DFT results

orthorhombic LiGd<sub>4</sub>CuO<sub>8</sub> in Cmmm, No. 65 was studied in r²SCAN, where its Néel transition temperature equals 8.4 K, its T<sub>ord</sub> (mean field) equals 14 K, its Weiss temperature equals -22 K, its magnon bandwidth equals 1.1 meV and its maximum magnon velocity v<sub>max</sub> equals 0.33 km/s.

N-type carriers in hexagonal SrGaSbO in P6<sub>3</sub>mc, No. 186 was studied in r²SCAN + spin-orbit coupling, where its peak relaxation-time-normalized power factor at 300 K equals 23 ×10¹⁰ W/(m K² s), its peak relaxation-time-normalized power factor at 600 K equals 65 ×10¹⁰ W/(m K² s) and its peak relaxation-time-normalized power factor at 900 K equals 110 ×10¹⁰ W/(m K² s).

Within r²SCAN+rVV10, monoclinic MnCr<sub>2</sub>Se<sub>6</sub> in C2/m, No. 12 is found to have an rms displacement of Mn along the a axis at 298 K of 0.096 angstrom, a b-axis RMS displacement of Mn at 298 K of 0.086 angstrom, a square root of the c-axis mean-square displacement (MSD) of Mn at 298 K of 0.099 angstrom, an rms displacement of Cr along the a axis at 298 K of 0.097 angstrom, a b-axis RMS displacement of Cr at 298 K of 0.102 angstrom and a square root of the c-axis mean-square displacement (MSD) of Cr at 298 K of 0.105 angstrom.

tetragonal Zr<sub>6</sub>RuRh in I4/mmm, No. 139 was studied in PET-MAD-S 1.6 (machine-learned potential), where its lowest optical-branch frequency at the BZ center (negative for an imaginary mode) equals 113.8 1/cm.

Within r²SCAN, monoclinic Y<sub>2</sub>Ru<sub>2</sub>Ge in C2/c, No. 15 is found to have a modulus of rigidity of 38.8 GPa, an elastic modulus (E) of 105 GPa, a negative ratio of transverse to axial strain of 0.35, a calculated density of 7.49 g/cm3, a bulk modulus of 115 GPa and a Ranganathan–Ostoja-Starzewski anisotropy index of 0.78.

Within MACE-MPA-0 (machine-learned potential), monoclinic Cu<sub>2</sub>InGaW<sub>4</sub>O<sub>16</sub> in C2, No. 5 is found to have an atomic volume of 11.9 Å³/atom.

Within r²SCAN+rVV10, monoclinic Rb<sub>2</sub>TlPa<sub>3</sub>Se<sub>8</sub> in Cm, No. 8 is found to have a net magnetic moment μ of 0.00 μB per atom.

Within r²SCAN+rVV10, rhombohedral Ga<sub>2</sub>O<sub>3</sub>(01-12)/ScNbO<sub>4</sub>(010) is found to have an interface separation energy of 2.03 J m⁻², a shortest interatomic distance across the interface of 1.98 angstrom and an interfacial dipole of 0.710 eV.